Computed values

| Crystal | Symmetry | System | Functional | Remark | Result |
|---|---|---|---|---|---|
| glassy (SnO2)0.857(Al2O3)0.097(In2O3)0.046 | - | - | r2SCAN+rVV10 | a learned potential made the glass | vibrational entropy S_vib at 300 K 2.25 k_B per atom; vibrational zero-point energy 71.6 meV per atom |
| amorphous C65B26N9 at 2.812 g/cm³ | - | - | r2SCAN+rVV10 | a learned potential made the glass | vibrational entropy S_vib at 300 K 0.635 k_B per atom; vibrational zero-point energy 154 meV per atom |
| Zr2CO | C2/c | - | DFT-r2SCAN | - | energy above the hull (EAH) 45 meV per atom; E_coh per atom 7.41 eV atom⁻¹; DOS(EF) 0.30 per eV per atom; band-structure Sommerfeld coefficient γ_band 2.80 mJ/(mol K²); density ρ 6.92 g/cm3 |
| Ca2Pd5InAl2 | P4/mbm | - | DFT-r2SCAN | - | energy above the hull (EAH) 64 meV per atom; E_coh per atom 4.19 eV atom⁻¹; DOS(EF) 0.36 per eV per atom; band-structure Sommerfeld coefficient γ_band 8.5 mJ/(mol K²); density ρ 7.12 g/cm3 |
| La4SnP2 | I-42d | - | r2SCAN+rVV10 | - | energy above the hull (EAH) 77 meV per atom; E_coh per atom 5.22 eV atom⁻¹; DOS(EF) 0.84 per eV per atom; band-structure Sommerfeld coefficient γ_band 13.93 mJ/(mol K²); density ρ 6.10 g/cm3; spin-orbit-corrected formation energy per atom -1.302 eV atom⁻¹ |
| Co2Zn2Si | P-3m1 | lattice fixed to that of Co2Al2Si | PBEsol+DMFT | - | Sommerfeld coefficient 6.335 mJ/(mol K²) |
| ScNi2Sb2 | P4/nmm | - | DFT-r2SCAN | - | energy above the hull (EAH) 281 meV per atom; E_coh per atom 4.10 eV atom⁻¹; DOS(EF) 0.48 per eV per atom; band-structure Sommerfeld coefficient γ_band 5.65 mJ/(mol K²); density ρ 7.20 g/cm3; spin-orbit-corrected formation energy per atom -0.409 eV atom⁻¹ |
| pyrochlore Pt2In2O7 | - | - | DFT-r2SCAN | - | heat capacity at constant volume (50 K) 29 J/(mol K); heat capacity at constant volume (100 K) 79 J/(mol K); heat capacity at constant volume (200 K) 155 J/(mol K); heat capacity at constant volume (298 K) 201 J/(mol K); heat capacity at constant volume (600 K) 251 J/(mol K); heat capacity at constant volume (1000 K) 265 J/(mol K) |
| orthorhombic Ca2Ge | - | - | DFT-r2SCAN | - | heat capacity at constant volume (50 K) 24.9 J/(mol K); heat capacity at constant volume (100 K) 52.2 J/(mol K); heat capacity at constant volume (200 K) 67.8 J/(mol K); heat capacity at constant volume (298 K) 71.4 J/(mol K); heat capacity at constant volume (600 K) 74.1 J/(mol K); heat capacity at constant volume (1000 K) 74.4 J/(mol K) |
| KNdSiS4 | P21 | - | r2SCAN+rVV10 | - | heat capacity at constant volume (50 K) 46.9 J/(mol K); heat capacity at constant volume (100 K) 94.5 J/(mol K); heat capacity at constant volume (200 K) 137.2 J/(mol K); heat capacity at constant volume (298 K) 154.0 J/(mol K); heat capacity at constant volume (600 K) 168.7 J/(mol K); heat capacity at constant volume (1000 K) 172.2 J/(mol K) |
| Fe5CoIr6 | C2/m | - | DFT-r2SCAN | - | energy above the hull (EAH) 35 meV per atom; E_coh per atom 6.04 eV atom⁻¹; DOS(EF) 0.56 per eV per atom; band-structure Sommerfeld coefficient γ_band 15.8 mJ/(mol K²); density ρ 15.59 g/cm3; spin-orbit-corrected formation energy per atom -0.137 eV atom⁻¹ |
| Ca4Ga2Ge5 | P2/m | - | DFT-r2SCAN | - | energy above the hull (EAH) 62 meV per atom; E_coh per atom 3.60 eV atom⁻¹; DOS(EF) 0.23 per eV per atom; band-structure Sommerfeld coefficient γ_band 5.9 mJ/(mol K²); density ρ 4.35 g/cm3 |